r2SCAN predicts that Pb2GaTaO6 (Fm-3m) has a cell volume V of 500.8 Å³, a number of atoms in the cell of 40 and a volume per atom of 12.52 Å³. r2SCAN predicts that HfTeS (C2/m) has a volume of the unit cell (12 atoms) of 344.5 Å³. r2SCAN gives CdIn2PbO6 (R3) a volume of the unit cell (hexagonal axes, Z = 3) of 399.5 Å³ and a volume per atom of 13.32 Å³. r2SCAN+rVV10 predicts that SrInN (P4/nmm) has a cell volume V (6 atoms) of 123.2 Å³ and a volume per atom of 20.53 Å³. r2SCAN gives Nb(BF4)F4 (P2/c) a unit-cell volume of 313.8 Å³ and a number of atoms in the cell of 20. MACE-MPA-0 (machine-learned potential) predicts that CaCo2SiSb (I4mm) has a cell volume (10 atoms) of 170.0 Å³. PET-OMat-S (machine-learned potential) gives Hf2Zr3N5 (C2/m) a unit cell volume of 239.0 Å³ and a number of formula units Z of 2. PET-OMat-S (machine-learned potential) gives TiNb2Si2 (P4/mbm) a cell volume of 157.6 Å³ and a number of atoms in the cell of 10. PET-MAD-S 1.6 (machine-learned potential) gives In2TeS (Fmmm) a unit-cell volume of 959.6 Å³ and a number of atoms in the cell of 32. r2SCAN+rVV10 predicts that La6In2O (Fm-3m) has a unit cell volume of 1059 Å³ and a number of formula units Z of 4. r2SCAN gives CaRu4Sn6 (I-42m) a cell volume V of 466.8 Å³ and a number of formula units Z of 2. r2SCAN gives Sr2Zn2O2SeS (P3m1) a volume of the unit cell (8 atoms) of 159.3 Å³.